Compound; Space group; Functional; Remark; Result
BaAuFeF₆; C2; r²SCAN; doubtful: two programs disagree under PBEsol; "cell volume 310.5 Å³; number of formula units Z 2; volume per atom 17.25 Å³"
Ti₃Mo₃AgAl; R3; PET-MAD-S 1.6 (machine-learned potential); -; cell volume (hexagonal axes, Z = 3) 377.7 Å³
Ta2NbRu3; P4/mmm; PET-MAD-S 1.6 (machine-learned potential); -; "cell volume 95.36 Å³; number of formula units Z 1"
Y₄Al₃N₇; R3m; HSE06; -; cell volume (hexagonal axes, Z = 3) 495.2 Å³
Cd₂TeS; P4/mmm; PBE; -; "cell volume 99.20 Å³; number of formula units Z 1; volume per atom 24.80 Å³"
SrCa₂Pd₂; P4/mbm; MACE-MPA-0 (machine-learned potential); -; "cell volume 274.2 Å³; number of formula units Z 2"
BaCu₄TiO(PO₄)₄; P4/nmm; r2SCAN+U; -; cell volume (54 atoms) 663.7 Å³
TiWO₅; Pm; PBE; -; "cell volume 92.76 Å³; number of atoms in the cell 7"
Ba2S5O; C2; HSE06; -; "cell volume 456.5 Å³; number of formula units Z 2; volume per atom 28.53 Å³"
Ti₆N; P3̄1m; r²SCAN; -; "cell volume 107.7 Å³; number of atoms in the cell 7"
Y4InN5; I4/m; PBEsol; -; "cell volume 280.4 Å³; number of formula units Z 2"
W₅Mo; P4/mmm; r2SCAN+SOC; -; "cell volume 95.24 Å³; number of atoms in the cell 6; volume per atom 15.87 Å³"
SnGe₂; I4₁/amd; PET-MAD-S 1.6 (machine-learned potential); -; cell volume (Z = 4) 324.3 Å³
ZrNi₅; Cmmm; HISS; -; "cell volume 142.3 Å³; number of atoms in the cell 12; volume per atom 11.86 Å³"
Cu₂CdSnO₄; P3̄m1; PBEsol; -; cell volume (8 atoms) 115.8 Å³
InGaS₂; I4/mcm; r2SCAN+rVV10; -; "cell volume 365.1 Å³; number of formula units Z 4"